Computed values

compound	symmetry	functional	result
PbPdPt	C2/m	DFT (r2SCAN)	unit cell volume (Z = 4) 221.0 Å³
Au2TbSi2	I4/mmm	DFT (r2SCAN)	volume of the conventional unit cell 183.7 Å³; number of formula units Z 2; volume per atom 18.37 Å³
Al2GaN3	Immm	DFT (LDA)	unit cell volume 102.7 Å³; number of atoms in the cell 12
TiSnPtS6	R3	rev-vdW-DF2	unit-cell volume (hexagonal axes) 560.1 Å³; number of formula units Z 3